First-principles data

[r2SCAN] Zr₂CoNi₉ [P4/mmm, #123]: E_hull = 71 meV atom⁻¹, energy of cohesion = 5.07 eV atom⁻¹, D(E_F) = 0.74 per eV per atom, Sommerfeld constant without mass enhancement = 21.0 mJ/(mol K²), volumetric mass density = 8.78 g/cm^3
[r2SCAN] Zn₃GaAl₁₂ [P4/mmm, #123]: E_hull = 41 meV atom⁻¹, energy of cohesion = 3.11 eV atom⁻¹, D(E_F) = 0.34 per eV per atom, Sommerfeld constant without mass enhancement = 12.6 mJ/(mol K²), volumetric mass density = 3.88 g/cm^3